DFT results

## Be₂SnSiAs₄ (space group C2, monoclinic)
HSE06 results
computed band gap E_g: 1.57 eV